Computed values

[r2SCAN meta-GGA] tetragonal Mg₄Si [I4/m]: magnetic moment = 0.00 μB/formula unit
[r2SCAN meta-GGA] rhombohedral IrMgLaLiO₆ [R3] (remark: the magnetic order is undecided): magnetic moment = 0.00 μB/formula unit
[r2SCAN meta-GGA] SrScN2 [R-3m]: magnetic moment = 0.95 μB/formula unit
[vdW-DF-C09] monoclinic NiNaO₂ [P2₁/c] (remark: other calculations of this phase find no net moment): magnetic moment = 0.99 μB/formula unit
[r2SCAN meta-GGA] rhombohedral Zn₉Sc₂Y [R3̄m]: magnetic moment = 0.00 μB/formula unit
[GGA-PBEsol] trigonal Al₂Zn₂CaGe₂ [P3̄m1]: magnetic moment = 0.00 μB/formula unit
[r2SCAN meta-GGA] Mn4Al3In [I4/mmm] (remark: another spin order may be lower): magnetic moment = 11.81 μB/formula unit
[r2SCAN meta-GGA] tetragonal Ni₃Ac₄O₉ [I4mm]: magnetic moment = 0.00 μB/formula unit
[r²SCAN+U] bunsenite (NiO): magnetic moment = 0.00 μB/formula unit
[r²SCAN+rVV10] ferroelectric LiTaO3 [R3c]: magnetic moment = 0.00 μB/formula unit
[r²SCAN+rVV10] monoclinic Ga₂InLi₃O₆ [C2/m]: magnetic moment = 0.00 μB/formula unit
[GGA-PBEsol] hexagonal InCdTi₄C₂ [P6̄m2]: magnetic moment = 0.00 μB/formula unit
[r²SCAN+rVV10] tetragonal LiNaTe [P4/nmm]: magnetic moment = 0.00 μB/formula unit
[r2SCAN meta-GGA] tetragonal SnFe₂Ti₂ [P4/mbm]: magnetic moment = 3.28 μB/formula unit
[r²SCAN+rVV10] Ruddlesden-Popper Ba2ZrO4 [I4/mmm]: magnetic moment = 0.00 μB/formula unit
[r2SCAN meta-GGA] monoclinic GaNi₆Ge₂Sb [P2₁/c]: magnetic moment = 0.00 μB/formula unit
[PBE+rVV10L] Co3Pd3In2Sb2 [Pmm2] (remark: another spin order may be lower): magnetic moment = 2.45 μB/formula unit
[r2SCAN meta-GGA] hexagonal RuSr₃N₃ [P6₃/m]: magnetic moment = 0.00 μB/formula unit
[r2SCAN meta-GGA] trigonal Eu₂O₂CN₂ [P3̄m1]: magnetic moment = 12.00 μB/formula unit
[r2SCAN meta-GGA] Cs2PtAs2 [Cmcm]: magnetic moment = 0.00 μB/formula unit
[GGA-PBE] MgV2Al4Si [Pmm2]: magnetic moment = 0.00 μB/formula unit
[r2SCAN meta-GGA] YNiSi2 [Cmcm]: magnetic moment = 0.00 μB/formula unit
[r2SCAN meta-GGA] tetragonal Hg₃Se [P4/mmm]: magnetic moment = 0.00 μB/formula unit
[r²SCAN+rVV10] K2PtAt6 [P4/mnc]: magnetic moment = 0.00 μB/formula unit